{"compound": "tetragonal Be₂Ga₅Si₂BAs₁₀", "space_group": "I4̄, tetragonal", "method": "DFT-r2SCAN", "misfit strain for the best symmetry-preserving match to Si(001) [%]": 0.0, "smallest commensurate supercell area on Si(001) with at most 2% strain [Å²]": 30, "misfit strain for the best simple symmetry-preserving match to Si(001) [%]": 0.0, "misfit strain for the best simple lattice match to Si(001) [%]": 0.0}